Calculated properties

crystal	symmetry	case	method	remark	result	measured
Sr/Ta-doped SiO2 glass (13 cation % Sr and 6 cation % Ta)	-	-	HSE	a learned potential made the glass	computed gap with tail states 5.346 eV	-
α′-gallium(III) sulfide	#9	-1% uniaxial strain parallel to [010]	HSE	-	computed E_gap 2.92 eV	unstrained Ga2S3 (Cc): band gap 3.4 eV
cubic CsPbF3 (100)/cubic RbBr (100) stack	-	-	r²SCAN+rVV10 with HSE06 band edges	-	barrier height for holes going from CsPbF3 to RbBr 1.55 eV; barrier height for electrons going from RbBr to CsPbF3 -1.04 eV	-
(11-20)-oriented rhombohedral Hf2CSe surface	#160	film 6.8 angstroms in thickness	r²SCAN	-	density of electronic states g(E) within roughly 0.2 eV on either side of the Fermi level 0.405 states/eV per atom	-
monoclinic LuO2H2Br	#11	-	r²SCAN+rVV10	-	shear elastic modulus 34.1 GPa; Young modulus 85.5 GPa; Poisson's ratio σ 0.25; volumetric mass density 6.61 g cm⁻³; K 53.3 GPa; universal anisotropy index (5G_V/G_R + K_V/K_R − 6) 1.2	-
monoclinic NbMnO3F	#11	-	r²SCAN+U	-	m_e* (DOS) 6.2 m_e; N_c at 300 K 3.9e+20 per cm³; gap to the next-higher conduction band in the same spin channel 0.09 eV; effective hole mass 14 m_e; valence-band density-of-states effective mass 17 m_e; N_V (300 K) 1.7e+21 per cm³	-
zinc-blende AlSb (110) on top of tetragonal ZnSiAs2 (110)	-	-	r²SCAN+rVV10	-	work of separation per unit area 0.93 J/m^2; closest atomic contact across the interface 2.42 Å; interface dipole -0.24 eV	-
NaPdBr4	P21/c	-	r²SCAN+rVV10	-	valence-band density-of-states effective mass 9.1 m_e; N_V (300 K) 6.9e+20 per cm³; splitting between the top valence band and the next same-spin band 0.00 eV	-